Calculated properties

BaLa3Y2ScHfO12 (P2_1, #4) by r2SCAN meta-GGA → unit-cell volume (Z = 2) 584.8 Å³
ZrB (Pnma, #62) by r2SCAN+SOC → unit cell volume (8 atoms) 108.7 Å³
ZnTe (R3m, #160) by PET-MAD-S 1.6+D3(BJ) (machine-learned potential) → volume of the conventional unit cell (hexagonal axes) 503.5 Å³, number of atoms in the cell 18, volume per atom 27.97 Å³
Al4Sb3As (R3m, #160) by GGA-PBE → conventional cell volume (hexagonal axes) 686.8 Å³, number of formula units Z 3
MgIr4Al3 (P4/mmm) by r2SCAN meta-GGA → unit cell volume 109.5 Å³, number of formula units Z 1
Cd2HfZrO6 (R3, #146) by WC → cell volume (hexagonal axes, 30 atoms) 393.9 Å³
NiTiO3 (R3c, #161) by r2SCAN+U → unit cell volume (hexagonal axes) 303.3 Å³, number of formula units Z 6
LiCaTaS4 (I-4, #82) by r2SCANh → volume of the unit cell (14 atoms) 330.1 Å³, volume per atom 23.58 Å³
MnFe2In (Fm-3m, #225) by GGA-PBEsol (remark: not the ground state) → cell volume 211.0 Å³, number of formula units Z 4, volume per atom 13.19 Å³
L12 TiPt3 by GGA-PBEsol → cell volume (4 atoms) 59.24 Å³, volume per atom 14.81 Å³
Co2Si (P-62m, #189) by AM05 → volume of the conventional unit cell 97.24 Å³, number of formula units Z 3
ScF3 (Fd-3m) by r2SCAN meta-GGA → unit cell volume 1286 Å³, number of formula units Z 16, volume per atom 20.09 Å³
CsRbHfI6 (F-43m, #216) by GGA-PBEsol → volume of the conventional unit cell (36 atoms) 1516 Å³
CdI2-type PtO2 by rVV10 → conventional cell volume (3 atoms) 35.81 Å³
TlAgCd2F8 (Pmmm, #47) by r2SCAN meta-GGA → unit-cell volume 163.3 Å³, number of atoms in the cell 12
CdHg3S3Se (Amm2, #38) by GGA-PBEsol → unit cell volume (16 atoms) 418.9 Å³
Sr5Fe2O9 (I4/mmm, #139) by r2SCAN meta-GGA → conventional cell volume (32 atoms) 435.5 Å³
HfFeSi (Pnma, #62) by r2SCAN+rVV10 → volume of the conventional unit cell (Z = 4) 177.4 Å³
ordered Sn0.25Ge0.5Si0.25 (I-42d, #122) by r2SCAN meta-GGA → unit cell volume 394.4 Å³, number of atoms in the cell 16
HgTe6 (C2, #5) by r2SCAN+rVV10 → unit cell volume (42 atoms) 1407 Å³
ErFeZn2 (P-3m1, #164) by r2SCAN meta-GGA → unit cell volume (Z = 18) 1248 Å³
zinc blende GaSb by MS2 → volume of the conventional unit cell (8 atoms) 228.2 Å³, volume per atom 28.53 Å³
Co3Rh2Pd4 (Cmcm, #63) by r2SCAN meta-GGA → unit cell volume (36 atoms) 490.0 Å³
CsHgSbTe3 (Cc, #9) by r2SCAN meta-GGA → unit cell volume (Z = 4) 932.6 Å³, volume per atom 38.86 Å³